Simulation summary

Q: What does r²SCAN give for monoclinic Rh2Sc3Ge4 (space group C2/m, #12)?
A: The volume is 18 Å³/atom.

Q: What does r²SCAN+DMFT at 600 K with a fixed double counting give for tetragonal InRh4Fe3 (space group P4/mmm, #123)?
A: The magnetic ions' share of the states at the poorer edge of the gap by DMFT, taken as 0 if there is no gap or a wide band sets it is 0.00 % and the mean lasting moment of the Fe atoms by DMFT is 2.90 μB.

Task: estimate the r²SCAN+rVV10 result for rhombohedral ErCsS2 (space group R-3m, #166) (at 600 K).
Answer: frequency below which heat is carried in 100 nm grains (50%) 56 cm-1 and frequency below which heat is carried in 100 nm grains (90%) 114 cm-1

Q: What does r²SCAN give for monoclinic Bi2CeLi3S6 (space group C2/m, #12)?
A: The mean Bader basin volume (Li) is 4.1 Å³, the mean Bader basin volume (Ce) is 20.1 Å³, the mean Bader basin volume (Bi) is 21.3 Å³ and the mean Bader basin volume (S) is 31.4 Å³.

Task: estimate the r²SCAN result for AgBi(SeO4)2 (space group I-4).
Answer: electron mass (in the ab plane) 0.82 m_e and electron mass (along c) 0.47 m_e

Task: estimate the r²SCAN result for orthorhombic Zn5Ir7B3 (space group Pmma, #51) (remark: metallic, and in good metals electrons carry most of the heat).
Answer: bulk over shear modulus 2.55, longitudinal sound speed 4.92 km/s, transverse sound speed 2.50 km/s, mean sound speed 2.80 km/s, Debye temperature 360 K and minimum lattice thermal conductivity 1.0 W/(m K)

Task: estimate the r²SCAN result for monoclinic TiSe2 (space group P2_1/m, #11).
Answer: density of states within about 0.4 eV of the Fermi level 0.230 states/eV per atom and highest zone-centre vibration of the computed cell 318.1 cm⁻¹

Task: estimate the r²SCAN+rVV10 with HSE06 band edges result for cubic BaO(100)/tetragonal BaTiO3(100).
Answer: valence offset (film less substrate) 0.102 eV and conduction offset (film less substrate) 0.0441 eV

Q: What does HSE06 give for a Cl dopant on a F site (Cl_{F}) in cubic GaRbCs2F6 (space group Fm-3m, #225) (1 in 18) (remark: doubtful: it includes the strain energy of another functional's geometry)?
A: The substitution energy is 2.2 eV.

Q: What does r²SCAN+U give for monoclinic Mo2Fe2MgO8Cl2 (space group C2/m, #12)?
A: The density is 3.48 g/cm³ and the energy above competing phases is 17 meV/atom.

Task: estimate the HSE06@PBE result for hexagonal TlBa2PCl2 (space group P-6m2, #187).
Answer: calculated smallest direct gap 1.279 eV

Q: What does HSE06 give for a random mixed crystal of MgGe0.875Si0.125As2 (space group I-42d, #122)?
A: The calculated band gap with spin-orbit coupling is 1.55 eV.